Computed values

A neutral missing Si atom in NiP₂Si [No. 115] (32-site supercell, all Δμ = 0 relative to the elemental phases) was studied in r2SCAN, where its formation energy equals 3.1 eV.